{"formula": "orthorhombic ordered Mg0.2Cd0.4Zn0.4O", "sg": "Imm2, no. 44", "xc": "PET-OMat-S (machine-learned potential)", "atomic volume [Å^3/atom]": 14}
{"formula": "rhombohedral NaAu2AlF6", "sg": "R-3, no. 148", "xc": "DFT (r2SCAN)", "atomic volume [Å^3/atom]": 13}
{"formula": "Co3Pb", "sg": "Cmcm", "xc": "hybrid DFT (HSE06)", "remark": "doubtful", "atomic volume [Å^3/atom]": 15}
{"formula": "Be3P2", "sg": "P42/mcm", "xc": "DFT (r2SCAN)", "atomic volume [Å^3/atom]": 13}
{"formula": "rhombohedral Pb4Sn3Te7", "sg": "R3m, no. 160", "case": "biaxially strained by -3.6% in the (0001) plane", "xc": "DFT-PBEsol", "atomic volume [Å^3/atom]": 31}
{"formula": "monoclinic Zr5O2N5", "sg": "C2/m, no. 12", "xc": "DFT (r2SCAN)", "atomic volume [Å^3/atom]": 12}
{"formula": "Hf2TiN2", "sg": "R3m", "xc": "DFT (r2SCAN)", "atomic volume [Å^3/atom]": 13}
{"formula": "K2Pt3Se4", "sg": "Fmmm", "xc": "SevenNet-l3i5 (machine-learned potential)", "atomic volume [Å^3/atom]": 28}
{"formula": "Rb3NaRu2O8", "sg": "P-3m1", "xc": "DFT (r2SCAN)", "atomic volume [Å^3/atom]": 18}
{"formula": "orthorhombic WMn3B4", "sg": "Amm2, no. 38", "xc": "DFT (r2SCAN)", "atomic volume [Å^3/atom]": 9}
{"formula": "hexagonal NdAuAl", "sg": "P-62m, no. 189", "xc": "DFT-PBEsol", "atomic volume [Å^3/atom]": 21}
{"formula": "monoclinic Na6Au2Zn", "sg": "C2/m, no. 12", "xc": "DFT (r2SCAN)", "atomic volume [Å^3/atom]": 27}